Within SevenNet-0 (machine-learned potential), cubic P4Sb2Zn3 [P-43m, no. 215] is found to have a volume of the conventional unit cell (9 atoms) of 208.6 Å³.

rhombohedral Cl2Rb3 [R-3m, no. 166] was studied in optB86b-vdW, where its volume of the conventional unit cell (hexagonal axes, Z = 3) equals 667.2 Å³.

rhombohedral GaLa4Mg3 [R-3m, no. 166] was studied in PET-OMAD-S (machine-learned potential), where its volume of the conventional unit cell (hexagonal axes, 24 atoms) equals 686.3 Å³ and its volume per atom equals 28.60 Å³.

hexagonal PbTe2Zn [P-6m2, no. 187] was studied in DFT-LDA, where its volume of the conventional unit cell equals 293.0 Å³ and its number of atoms in the cell equals 8.

orthorhombic CrTaW5 [Fmm2, no. 42] was studied in HSE06 hybrid DFT, where its volume of the conventional unit cell (28 atoms) equals 434.0 Å³.

Within r2SCAN+rVV10, MnTaNb2S6 [P6322] is found to have a volume of the conventional unit cell (60 atoms) of 1085 Å³.

Within r2SCAN+U+rVV10, tetragonal FMnO3Sr2 [P4/nmm, no. 129] is found to have a volume of the conventional unit cell of 190.8 Å³ and a number of formula units Z of 2.

CoPd2PtTe6 [R-3] was studied in r2SCAN meta-GGA, where its volume of the conventional unit cell (hexagonal axes) equals 697.4 Å³ and its number of formula units Z equals 3.